Calculated properties

monoclinic Ba6AsP2Cl3 in C2/m by r2SCAN+rVV10 => electron effective mass at 2° from the normal to the ab plane 0.46 m₀, electron mass transverse to that direction 0.48 m₀
monoclinic Sn2OF5 in C2/m, conduction electrons by r2SCAN + SOC => S at carrier concentration 1e+18 cm⁻³ and T = 600 K -496 μV/K, S at carrier concentration 1e+19 cm⁻³ and T = 600 K -300 μV/K, S at carrier concentration 1e+20 cm⁻³ and T = 600 K -126 μV/K
monoclinic rubidium thallium cobalt bromide (RbTlCo2Br6) in C2/c by r2SCAN+U+rVV10 => calculated min. direct gap 2.21 eV, calculated E_g^SOC 2.17 eV
rhombohedral calcium magnesium manganese oxide (Ca3MgMnO6) in R-3c, for T = 600 K by r2SCAN+U => lattice heat conductivity 3.8 W/m·K, lattice contribution to thermal conductivity in the isotopically pure limit 3.8 W/m·K, lattice thermal conductivity of a polycrystal with 100 nm grains 3.4 W/m·K, phonon thermal diffusivity 1.1 mm²/s, constant-volume volumetric heat capacity ρc_v 3.37 MJ/(m³ K), heat-capacity-weighted anharmonic linewidth (% of frequency) 4.1
tetragonal Rh-Pt-In compound Rh2PtIn in P4/mmm by DFT-PBEsol => lowest zone-center optical phonon frequency (negative if imaginary) 116.0 cm^-1, phonon contribution to the basal-plane electrical resistivity at 300 K 11.94 μΩ cm, 300 K lattice-scattering resistivity along c 9.591 μΩ cm, λ_e-ph 0.290, electronic MFP λ_e (T = 300 K) 8.541 nm
SrCu2(SeO3)2Cl2 in P21 by r2SCAN+U => highest Γ-point phonon frequency without LO–TO splitting 820 cm^-1, fraction of the total IR intensity in the strongest line 16 %, band strength A of the most intense infrared absorption 939 km/mol per formula unit, volume-normalized sum of all IR mode intensities 28.10 km/mol per Å³, frequency of the most intense IR-active mode 649 cm^-1
tetragonal zirconium silicate (ZrSiO4) in I4_1/amd, P_Si-Va_Si complex by hybrid DFT (HSE06) (remark: P_Si–v_Si can rearrange into a lower defect) => metastable (0/-) CTL above the VBM 2.77 eV, metastable (0/-) CTL below the CBM 3.68 eV, metastable (-/2-) CTL above the VBM 2.55 eV, metastable (-/2-) CTL below the CBM 3.90 eV, metastable (2-/3-) CTL above the VBM 2.49 eV, metastable (2-/3-) CTL below the CBM 3.96 eV
orthorhombic Sr3GeBr2 in Immm by G₀W₀@HSE06 with spin-orbit coupling => E_inv (G0W0, negative for inverted bands) 0.75 eV, G0W0 class margin 0.75 eV, lasting inversion energy from one-shot GW 0.75 eV
cubic hafnium zinc oxide (Hf6Zn6O) in Fd-3m by DFT (r2SCAN) => number of electrons in occupied 5d states per Hf atom 3.3, occupied Hf 5d band center relative to the Fermi level -1.81 eV, number of electrons in occupied 3d states per Zn atom 9.9, occupied Zn 3d band center relative to the Fermi level -7.41 eV, number of electrons in occupied 2p states per O atom 4.8, occupied O 2p band center relative to the Fermi level -7.09 eV
ScAlN2(110) [wurtzite (10-10)]/CuInSe2(110) stack by r2SCAN+rVV10 with HSE06 band edges => VBO (ScAlN2 − CuInSe2) -1.11 eV, CBO (ScAlN2 − CuInSe2) 2.36 eV
tetragonal MgLaPH2 in P4mm by DFT (r2SCAN) => calculated min. direct gap 1.60 eV
hexagonal La2O3 in P-3m1, F on O's site next to a vacancy of La by PBE0 (remark: the host may rearrange around F_O–v_La(+1); F_O–v_La can rearrange into a lower defect; the host may rearrange around v_La(0)) => association energy (> 0 is attractive) for (F_O-Va_La) (q = +1) from F_O (q = +1) + Va_La (q = 0) 0.32 eV